DFT results

When Ru2CuPtO8 (Immm) (-1.5% biaxial strain in (100), no Poisson relaxation) is calculated with DFT-PBEsol, the wavenumber of the lowest-lying optical phonon at the Brillouin zone centre (negative if imaginary) is -54.53 cm-1.

We ran DFT-r2SCAN on Cr2FeIr (Pmmm) and found that its N(EF) with SOC is 0.96 per eV per atom and its cohesive energy with SOC is 4.51 eV/atom.

We ran DFT-PBEsol on Li2AgTaSe2S2 (Fmm2) and found that its conduction-band effective mass is 0.50 m_e.

When PdAl2 (Fm-3m) is calculated with DFT (LDA), the wavenumber of the lowest-lying optical phonon at the Brillouin zone centre (negative if imaginary) is 247.0 cm-1.

When ordered Zn0.5Cd0.25Hg0.25S0.75Se0.25 (Pm) (-1.2% isotropic strain within the (001) plane) is calculated with DFT-r2SCAN, the wavenumber of the lowest-lying optical phonon at the Brillouin zone centre (negative if imaginary) is 23.59 cm-1.

We ran DFT-r2SCAN on LaRuSi3 (I4mm) and found that its magnetic moment per atom is 0.00 μB per atom.

We ran HSE06+D3 on a sheet of SbSe2 (C2/m) (1 layer) and found that its CBM depth below vacuum is 3.79 eV.

We ran DFT-r2SCAN on Ni21SnB20 (Pm-3m) and found that its N(EF) with SOC is 0.50 per eV per atom.